Compound; Symmetry; System; Functional; Seebeck coefficient S at T = 300 K and doping concentration 1e+21 cm⁻³ [uV/K]
Hf-Ga compound HfGa2; I41/amd; free carriers (electrons); HSE06+SOC; 3